When WFeRhIr intermetallic [I-4m2] is calculated with r²SCAN, the n(Ir 5d) per atom summed over filled states is 7.9 and the occupied Ir 5d band center relative to the Fermi level is -3.58 eV.
When K2BaMnV2O8 [P-3m1] is calculated with r²SCAN+U, the convex hull distance ΔE_hull is 0.0 meV/atom and the volumetric mass density is 4.00 g/cm³.
When a (001) slab of Bi3O2S3 [I4/mmm] (S termination above Bi) is calculated with r²SCAN+rVV10, the γ_surf is 0.30 J m-2.
We ran r²SCAN on Zn4MnOS4 [Cm] and found that its vibrational free energy F_vib at T = 50 K is 42 meV/atom, its vibrational free energy F_vib at T = 100 K is 38 meV/atom, its vibrational free energy F_vib at T = 200 K is 23 meV/atom, its vibrational free energy F_vib at T = 298 K is -2 meV/atom, its vibrational free energy F_vib at T = 600 K is -120 meV/atom and its vibrational free energy F_vib at T = 1000 K is -334 meV/atom.
We ran r²SCAN on Yb5Si3C [P63/mcm] and found that its closest Yb–C contact distance is 2.44 Å and its closest Yb–Si contact distance is 2.98 Å.
When Rb2CsIrO6 (rubidium cesium iridium oxide) [Fm-3m] is calculated with SCAN0, the calculated minimum direct band gap is 2.231 eV and the median energy of optical transitions is 3.800 eV.
We ran r²SCAN on α-rhombohedral B and found that its temperature coefficient of the valence band edge at room temperature (fixed lattice) is 0.02 meV/K, its zero-point shift ΔE_VBM without lattice expansion is 36 meV and its valence band edge shift at room temperature (fixed lattice) is 37 meV.
We ran r²SCAN on HfCu2 intermetallic [I4/mmm] and found that its n(Hf 5d) per atom summed over filled states is 3.4, its occupied Hf 5d band center relative to the Fermi level is -2.75 eV, its n(Cu 3d) per atom summed over filled states is 9.6 and its occupied Cu 3d band center relative to the Fermi level is -3.81 eV.
We ran r²SCAN+U and HSE06 on Ag2CuFeF7 [C2/c] and found that its ε_inf is 2.70, its lattice contribution to the permittivity ε_latt is 6.32, its index of refraction is 1.64, its optical anisotropy Δn is 0.054, its below-gap reflectance is 0.059 and its α_e is 12.7 Å³ per formula unit.
We ran r²SCAN+rVV10 on TiNb2Te2Se4 [Cm] and found that its cell volume per atom is 24.2 Å³ per atom.
We ran r²SCAN on Zr5BBi3 [P63/mcm] and found that its calculated band gap is 0.00 eV.
We ran r²SCAN+rVV10 on a (011) slab of AgCuGaAlS4 [P2221] (another cut) (remark: may be polar) and found that its γ_surf is 0.75 J m-2.